Calculated properties

| formula | symmetry | functional | result |
|---|---|---|---|
| Nb5Mo4Al | P4/mmm | r²SCAN | E_above_hull 36 meV/atom; cohesive energy (E_coh) 5.99 eV atom⁻¹; density of states at the Fermi level 0.48 per eV per atom; unenhanced Sommerfeld coefficient γ 11.3 mJ/(mol K²); mass density 8.68 g/cm³ |
| Pd6Au5In | Immm | r²SCAN | E_above_hull 1 meV/atom; cohesive energy (E_coh) 3.92 eV atom⁻¹; density of states at the Fermi level 0.28 per eV per atom; unenhanced Sommerfeld coefficient γ 8.0 mJ/(mol K²); mass density 14.7 g/cm³; E_form (SOC) -0.248 eV atom⁻¹ |
| SnMoO4 | #65 | r²SCAN | E_above_hull 98 meV/atom; cohesive energy (E_coh) 5.27 eV atom⁻¹; density of states at the Fermi level 0.24 per eV per atom; unenhanced Sommerfeld coefficient γ 3.42 mJ/(mol K²); mass density 6.52 g/cm³; E_form (SOC) -1.887 eV atom⁻¹ |
| PdAg3Zn6 | #11 | r²SCAN | E_above_hull 37 meV/atom; cohesive energy (E_coh) 2.30 eV atom⁻¹; density of states at the Fermi level 0.25 per eV per atom; unenhanced Sommerfeld coefficient γ 6.0 mJ/(mol K²); mass density 9.13 g/cm³ |